Computed values

| Formula | Symmetry | Case | Functional | Surface ionization energy [eV] |
|---|---|---|---|---|
| La3ScO6 | Amm2 | (010) surface, 9.3 Å film | GGA-PBEsol | 4.63 |
| (001)-oriented monoclinic Cr(SO₄)F surface | C2/c | a half layer of Cr termination above O, from the bulk band edges | r²SCAN+U | 9.21 |
| (011̄20)-oriented rhombohedral Cd₅Te₄S surface | R3m | Cd₅Te₄S termination above Cd₅Te₄S, from the bulk band edges | HSE06 | 5.62 |
| (001)-oriented tetragonal BeSnSb₂ surface | I4̄2d | a half layer of Sb termination above BeSn, from the bulk band edges | r²SCAN+rVV10 | 4.81 |
| monoclinic calcium wolframate (CaWO₄) | P2/c | (010) facet, 11.5 Å thick film | revTPSS | 7.10 |
| Ba2CrO4 | P21/c | (001) surface, ending in Ba over O, pattern: 2 of 2 that end so, from the bulk band edges | r²SCAN+U | 2.30 |
| monoclinic stannous metaphosphate (SnP₂O₆) | P2₁/c | (100) facet, Sn termination above O, from the bulk band edges | r²SCAN+rVV10 | 6.72 |
| (201)-oriented monoclinic BaPd₂Se₄ surface | P2₁/m | 3 Se termination above BaPdSe, from the bulk band edges | r²SCAN+rVV10 | 5.30 |
| SrYSe2F | P4/nmm | (101) surface, 7.8 Å film | HSE06 | 4.61 |
| Y2Te3 | Immm | (011) surface | r²SCAN+rVV10 | 5.58 |
| Cs2NaC6N9 | P63/m | (11-20) surface, ending in N over N, 4 C (out of C4N4), 4 N (out of C4N4) and N, from the bulk band edges | r²SCAN | 6.74 |
| (112̄0)-oriented rhombohedral SnGe₇Te₈ surface | R3m | SnGe₃Te₄ termination above Ge₄Te₄, from the bulk band edges | HSE06 | 4.51 |
| (010)-oriented orthorhombic Sb₂Te₂S surface | Pnma | Sb₂Te₂S termination above Sb₂Te₂S, from the bulk band edges | HSE06 | 4.69 |
| (112̄0)-oriented rhombohedral ZnAlAsSe surface | R3m | ZnAlAsSe termination above ZnAlAsSe, from the bulk band edges | HSE06 | 5.95 |
| (110)-oriented monoclinic Ni₅O₈ surface | C2/m | O termination above O, from the bulk band edges | r²SCAN+U | 6.13 |
| (011̄2)-oriented rhombohedral Ba₂MnRuO₆ surface | R3̄m | - | r²SCAN | 2.95 |